DFT results

We ran r²SCAN on Er2ZnS4 (Pnma) (remark: 4f levels left out) and found that its energy above hull (E_hull) is 13 meV/atom and its mass density is 5.37 g/cm3.
When Rb2HgZn2Br6 (P-1) is calculated with r2SCAN+rVV10, the energy above hull (E_hull) is 55 meV/atom, the cohesive energy E_c is 2.59 eV per atom, the mass density is 4.34 g/cm3 and the formation energy per atom including spin-orbit coupling is -1.245 eV per atom.
We ran r2SCAN+rVV10 on KHgI (P4/nmm) and found that its energy above hull (E_hull) is 103 meV/atom, its cohesive energy E_c is 2.07 eV per atom, its mass density is 5.45 g/cm3 and its formation energy per atom including spin-orbit coupling is -0.994 eV per atom.
When CmTaO4 (P2/c) is calculated with r²SCAN, the energy above hull (E_hull) is 0.0 meV/atom, the cohesive energy E_c is 7.27 eV per atom, the mass density is 10.41 g/cm3, the net magnetic moment is 0.00 μB per formula unit and the formation energy per atom including spin-orbit coupling is -3.405 eV per atom.
We ran r²SCAN on ZnBe3O4 (I-42m) and found that its energy above hull (E_hull) is 83 meV/atom, its cohesive energy E_c is 5.59 eV per atom and its mass density is 4.10 g/cm3.
We ran r²SCAN on NaAgP2O6 (C2/c) and found that its energy above hull (E_hull) is 24 meV/atom, its cohesive energy E_c is 4.81 eV per atom and its mass density is 3.86 g/cm3.
We ran r²SCAN on Ba4OF6 (P63mc) and found that its energy above hull (E_hull) is 55 meV/atom, its cohesive energy E_c is 5.35 eV per atom and its mass density is 5.10 g/cm3.
When C10H8N2O4 (P21) is calculated with r2SCAN+rVV10, the energy above hull (E_hull) is 338 meV/atom, the cohesive energy E_c is 5.10 eV per atom and the mass density is 1.64 g/cm3.
When Na2LiMoCl6 (R3) is calculated with r2SCAN+U, the energy above hull (E_hull) is 19 meV/atom and the mass density is 2.63 g/cm3.
We ran r2SCAN+U on Zn2Fe(PO4)2 (P-1) and found that its energy above hull (E_hull) is 5 meV/atom and its mass density is 3.97 g/cm3.
When CuPdO3 (P-1) is calculated with r²SCAN, the energy above hull (E_hull) is 28 meV/atom, the cohesive energy E_c is 3.87 eV per atom and the mass density is 6.90 g/cm3.
We ran r2SCAN+rVV10 on Fr2AgCl5 (I4mm) and found that its energy above hull (E_hull) is 60 meV/atom, its mass density is 4.52 g/cm3 and its formation energy per atom including spin-orbit coupling is -1.412 eV per atom.
When CuPdCl6 (C2/m) is calculated with r2SCAN+rVV10, the energy above hull (E_hull) is 17 meV/atom, the cohesive energy E_c is 2.70 eV per atom and the mass density is 3.70 g/cm3.
When FrBaTaS4 (P21/m) is calculated with r2SCAN+rVV10, the energy above hull (E_hull) is 0.0 meV/atom, the mass density is 4.92 g/cm3 and the formation energy per atom including spin-orbit coupling is -1.718 eV per atom.
We ran r2SCAN+rVV10 on C10H12F6FeN4O6S2 (P-1) and found that its energy above hull (E_hull) is 330 meV/atom, its cohesive energy E_c is 4.51 eV per atom and its mass density is 1.86 g/cm3.
We ran r²SCAN on Li3TmSc2Se6 (C2/m) (remark: 4f levels left out) and found that its energy above hull (E_hull) is 3 meV/atom and its mass density is 4.91 g/cm3.